Simulation summary

r²SCAN+rVV10 gives CsRb5Br6 in C2/m a nearest neighbours (Rb–Br) of 3.37 Å and a nearest neighbours (Cs–Br) of 3.54 Å. hybrid DFT (HSE06) gives C19H14F2O5 in P-1 a calculated least direct gap of 3.64 eV and a calculated band gap with spin-orbit coupling of 3.63 eV. DFT (r2SCAN) predicts that Na3CsS2 in P-4m2 has a calculated smallest direct gap of 2.582 eV. AM05 gives Sc5SbAs4 in Immm a density of states within about 0.2 eV of the Fermi level of 0.166 states/eV per atom. DFT (r2SCAN) predicts that BaSiP2O8 in C2/m has an electronic permittivity of 2.72, an ionic permittivity of 5.26, a refractive index of 1.65, a birefringence of 0.028, a reflectance below the gap of 0.060 and an electronic polarisability of 13.1 Å³ per formula unit. DFT (r2SCAN) predicts that AuCuPdMg in Pmmm has a permittivity at 633 nm (ε1) of -13 and a permittivity at 633 nm (ε2) of 14. DFT (PBEsol) gives rosiaite-type PbSb2O6 (+1.5% [1-100] uniaxial strain, lateral dimensions fixed) a calculated smallest direct gap of 2.243 eV. hybrid DFT (HSE06) predicts that the (100) face of Hg2Cd2MgS5 in I-4m2 (6.2 Å thick) has a mean distance to the nearest neighbour of 2.469 Å, a distance between the film's outermost nuclei of 4.502 Å and a shortest distance between two atoms of 2.375 Å. r²SCAN+rVV10 with HSE06 band edges gives a Cd(0001) coating on LiCl(001) an electron barrier of 3.55 eV. DFT (r2SCAN) gives La3Ag2Zn2 in Immm a permittivity at 633 nm (ε1) of -13 and a permittivity at 633 nm (ε2) of 14. r²SCAN+rVV10 and HSE06 gives MnGaAlSe4 in I-4 a static dielectric constant of 8. DFT (r2SCAN) predicts that Ba3W2O9 in R-3m (remark: has imaginary modes) has a most imaginary phonon frequency of -72 cm-1, a highest phonon frequency of 882 cm-1 and a highest longitudinal phonon frequency at gamma of 882 cm-1.